Q: What does DFT (r2SCAN) give for Ag2Au8Si in Imm2?
A: The V/N is 17.7 Å^3/atom.